Compound; Symmetry; Method; Result
C10H12O14Y2; P-1, no. 2; r²SCAN + spin-orbit coupling; "spin-splitting energy ΔE (VB) 0.00 meV; spin-splitting parameter α of the valence band 0.00 eV Å; conduction-band spin splitting 0.00 meV; spin-splitting parameter α of the conduction band 0.00 eV Å"
NaSnBrF2; P21/m; r²SCAN + spin-orbit coupling; "spin-splitting energy ΔE (VB) 0.00 meV; spin-splitting parameter α of the valence band 0.00 eV Å; conduction-band spin splitting 0.00 meV; spin-splitting parameter α of the conduction band 0.00 eV Å"
C6H8F5NS; P-1, no. 2; r²SCAN + spin-orbit coupling; "spin-splitting energy ΔE (VB) 0.00 meV; spin-splitting parameter α of the valence band 0.00 eV Å; conduction-band spin splitting 0.00 meV; spin-splitting parameter α of the conduction band 0.00 eV Å"
ULi4K2O6; P-3m1, no. 164; r²SCAN + spin-orbit coupling; "spin-splitting energy ΔE (VB) 0.00 meV; spin-splitting parameter α of the valence band 0.00 eV Å; conduction-band spin splitting 0.00 meV; spin-splitting parameter α of the conduction band 0.00 eV Å"
KSe3; C2, no. 5; r²SCAN + spin-orbit coupling; "spin-splitting energy ΔE (VB) 0.00 meV; spin-splitting parameter α of the valence band 0.12 eV Å; conduction-band spin splitting 56 meV"
sodium carbide (Na2C2); Immm, no. 71; r²SCAN + spin-orbit coupling; "spin-splitting energy ΔE (VB) 0.00 meV; spin-splitting parameter α of the valence band 0.00 eV Å; conduction-band spin splitting 0.00 meV; spin-splitting parameter α of the conduction band 0.00 eV Å"
Ba2GeBi2; P21/c, no. 14; r²SCAN + spin-orbit coupling; "spin-splitting energy ΔE (VB) 0.00 meV; spin-splitting parameter α of the valence band 0.00 eV Å; conduction-band spin splitting 0.00 meV; spin-splitting parameter α of the conduction band 0.00 eV Å"
SnGe6Se8; R-3; r²SCAN + spin-orbit coupling; "spin-splitting energy ΔE (VB) 0.00 meV; spin-splitting parameter α of the valence band 0.00 eV Å; conduction-band spin splitting 0.00 meV; spin-splitting parameter α of the conduction band 0.00 eV Å"
Hf2ON2; P1, no. 1; r²SCAN + spin-orbit coupling; "spin-splitting energy ΔE (VB) 26 meV; conduction-band spin splitting 0.00 meV; spin-splitting parameter α of the conduction band 0.08 eV Å"
ZnBaCsBr5; C2/c, no. 15; r²SCAN + spin-orbit coupling; "spin-splitting energy ΔE (VB) 0.00 meV; spin-splitting parameter α of the valence band 0.00 eV Å; conduction-band spin splitting 0.00 meV; spin-splitting parameter α of the conduction band 0.00 eV Å"
TiAg2BaO4; I222, no. 23; r²SCAN + spin-orbit coupling; "spin-splitting energy ΔE (VB) 4 meV; spin-splitting parameter α of the valence band 0.09 eV Å; conduction-band spin splitting 0.00 meV"
AlBa2SbTe5; Pnma, no. 62; r²SCAN + spin-orbit coupling; "spin-splitting energy ΔE (VB) 0.00 meV; spin-splitting parameter α of the valence band 0.00 eV Å; conduction-band spin splitting 0.00 meV; spin-splitting parameter α of the conduction band 0.00 eV Å"
CuC5NH3I4; P-1, no. 2; r²SCAN + spin-orbit coupling; "spin-splitting energy ΔE (VB) 0.00 meV; spin-splitting parameter α of the valence band 0.00 eV Å; conduction-band spin splitting 0.00 meV; spin-splitting parameter α of the conduction band 0.00 eV Å"
RbIn5Br6; C2/m; r²SCAN + spin-orbit coupling; "spin-splitting energy ΔE (VB) 0.00 meV; spin-splitting parameter α of the valence band 0.00 eV Å; conduction-band spin splitting 0.00 meV; spin-splitting parameter α of the conduction band 0.00 eV Å"
SnRuZrMg; F-43m, no. 216; r²SCAN + spin-orbit coupling; "spin-splitting energy ΔE (VB) 0.00 meV; conduction-band spin splitting 0.00 meV"
PaRb3O4; Cmmm, no. 65; r²SCAN + spin-orbit coupling; "spin-splitting energy ΔE (VB) 0.00 meV; spin-splitting parameter α of the valence band 0.00 eV Å; conduction-band spin splitting 0.00 meV; spin-splitting parameter α of the conduction band 0.00 eV Å"
tetragonal AgCsCl2; -; r²SCAN + spin-orbit coupling; "spin-splitting energy ΔE (VB) 0.00 meV; spin-splitting parameter α of the valence band 0.00 eV Å; conduction-band spin splitting 0.00 meV; spin-splitting parameter α of the conduction band 0.00 eV Å"
MgInAlS4; Imma; r²SCAN + spin-orbit coupling; "spin-splitting energy ΔE (VB) 0.00 meV; spin-splitting parameter α of the valence band 0.00 eV Å; conduction-band spin splitting 0.00 meV; spin-splitting parameter α of the conduction band 0.00 eV Å"
Ba3Ti4Ta4O21; C2/c; r²SCAN + spin-orbit coupling; "spin-splitting energy ΔE (VB) 0.00 meV; spin-splitting parameter α of the valence band 0.00 eV Å; conduction-band spin splitting 0.00 meV; spin-splitting parameter α of the conduction band 0.00 eV Å"
InSbP4O14; Pna21, no. 33; r²SCAN + spin-orbit coupling; "spin-splitting energy ΔE (VB) 0.00 meV; conduction-band spin splitting 0.00 meV"
CeBaRb2S4; Imma, no. 74; r²SCAN + spin-orbit coupling; "spin-splitting energy ΔE (VB) 0.00 meV; spin-splitting parameter α of the valence band 0.00 eV Å; conduction-band spin splitting 0.00 meV; spin-splitting parameter α of the conduction band 0.00 eV Å"
Sc5CsS8; C2/m, no. 12; r²SCAN + spin-orbit coupling; "spin-splitting energy ΔE (VB) 0.00 meV; spin-splitting parameter α of the valence band 0.00 eV Å; conduction-band spin splitting 0.00 meV; spin-splitting parameter α of the conduction band 0.00 eV Å"
In6Sr2RaO12; P-6, no. 174; r²SCAN + spin-orbit coupling; "spin-splitting energy ΔE (VB) 5 meV; conduction-band spin splitting 0.00 meV"